First-principles data

We ran r²SCAN with HSE06 band edges on a missing P atom in orthorhombic BeSiAsP (I212121) and found that its FWHM at 300 K of the luminescence from hole capture by a centre of charge 0 is 0.26 eV.

We ran r²SCAN with HSE06 band edges on Ga replacing Ge in trirutile Li2GeF6 (remark: further charges may be stable) and found that its luminescence band width at 300 K for capture of an electron by the defect with charge 0 is 0.89 eV.

When a missing B atom in orthorhombic Ba2BN2F (Pnma) is calculated with r²SCAN with HSE06 band edges, the FWHM at 300 K of the luminescence from hole capture by a centre of charge 0 is 0.49 eV.

When Cl replacing Se in 2H-WSe2 is calculated with HSE, the FWHM at 300 K of the luminescence from hole capture by a centre of charge 0 is 0.24 eV.

We ran r²SCAN with HSE06 band edges on N on O's site in BiScO3 (R3c) (remark: further charges may be stable) and found that its luminescence band width at 300 K for capture of an electron by the defect with charge 0 is 0.57 eV.

We ran r²SCAN+rVV10 with HSE06 band edges on N replacing Se in cubic K4GeSe4 (P-43n) (atomic position 8e: 0.4, 0.4, 0.4) and found that its FWHM at 300 K of the luminescence from hole capture by a centre of charge -1 is 0.50 eV.

We ran r²SCAN with HSE06 band edges on F replacing O in O-form P2O5 (on the 16b lattice site at 0.08, 0.31, 0.02) and found that its FWHM at 300 K of the luminescence from hole capture by a centre of charge -1 is 0.96 eV.

When Mn on Mg's site in MgMoO4·H2O (P-1) is calculated with r²SCAN with HSE06 band edges, the luminescence band width at 300 K for capture of an electron by the defect with charge +1 is 0.75 eV.

When the Mg self-interstitial in triclinic ZrMg4N4 (P-1) is calculated with r²SCAN with HSE06 band edges (remark: further charges may be stable), the FWHM at 300 K of the luminescence from hole capture by a centre of charge +1 is 0.53 eV.

We ran r²SCAN with HSE06 band edges on the O self-interstitial in clinopyroxene MgGeO3 (remark: further charges may be stable) and found that its FWHM at 300 K of the luminescence from hole capture by a centre of charge -2 is 0.64 eV.

We ran DD-RSH-CAM on W on Cd's site in zinc-blende CdTe (F-43m) and found that its luminescence band width at 300 K for capture of an electron by the defect with charge +2 is 0.30 eV.

We ran r²SCAN with HSE06 band edges on interstitial Al in Li3AlF6 (Pna21) (remark: further charges may be stable) and found that its FWHM at 300 K of the luminescence from hole capture by a centre of charge +1 is 0.99 eV.

We ran r²SCAN with HSE06 band edges on Cl on O's site in Bi25GaO39 (P1) (site 1a at 0.16 1.0 0.71) and found that its FWHM at 300 K of the luminescence from hole capture by a centre of charge -1 is 0.48 eV.

When Sb replacing Se in monoclinic InSe is calculated with r²SCAN+rVV10 with HSE06 band edges (remark: further charges may be stable), the luminescence band width at 300 K for capture of an electron by the defect with charge 0 is 0.30 eV.

When a Hg-on-S antisite in cinnabar (HgS) is calculated with r²SCAN+rVV10 with HSE06 band edges (remark: further charges may be stable), the luminescence band width at 300 K for capture of an electron by the defect with charge +2 is 0.38 eV.

We ran r²SCAN with HSE06 band edges on a missing Cd atom in monoclinic CdMg5O6 (C2/m) (remark: further charges may be stable) and found that its luminescence band width at 300 K for capture of an electron by the defect with charge -1 is 0.73 eV.

When Mg vacancy in Mg2CdSe3 (Cc) (site 4a at 0 0.08 0) is calculated with r²SCAN+rVV10 with HSE06 band edges, the luminescence band width at 300 K for capture of an electron by the defect with charge -1 is 0.42 eV.

When Zr replacing Y in monoclinic Y2SiO5 (P21/c) (atomic position 4e: 0.03, 0.13, 0.23) is calculated with r²SCAN with HSE06 band edges, the FWHM at 300 K of the luminescence from hole capture by a centre of charge 0 is 0.71 eV.

We ran r²SCAN+rVV10 with HSE06 band edges on Mg replacing Sc in rhombohedral ScLiCs2Cl6 (R-3m) (position 3a, x/a = 0, y/b = 0, z/c = 0) (remark: further charges may be stable) and found that its luminescence band width at 300 K for capture of an electron by the defect with charge 0 is 0.73 eV.

When C replacing P in tetragonal ZnNaP (P4/nmm) is calculated with r²SCAN with HSE06 band edges, the luminescence band width at 300 K for capture of an electron by the defect with charge 0 is 0.35 eV.

We ran r²SCAN with HSE06 band edges on Ti on Al's site in Al2Se3 (Cc) (site 4a at 0 0.07 0) and found that its luminescence band width at 300 K for capture of an electron by the defect with charge +1 is 0.30 eV.

We ran r²SCAN with HSE06 band edges on O replacing F in hexagonal Be3ZnRbF9 (P-6c2) (6k site at (0.42, 0.28, 0.25)) and found that its luminescence band width at 300 K for capture of an electron by the defect with charge 0 is 0.98 eV.

When Cr on Mg's site in MgCd2Se2S (Cmc21) is calculated with r²SCAN+rVV10 with HSE06 band edges, the luminescence band width at 300 K for capture of an electron by the defect with charge +1 is 0.33 eV.

When Cr replacing La in orthorhombic La4SiO8 (Pnma) (Wyck. 4c, x/a = 0.01, y/b = 0.25, z/c = 0.01) is calculated with r²SCAN with HSE06 band edges, the luminescence band width at 300 K for capture of an electron by the defect with charge +1 is 0.81 eV.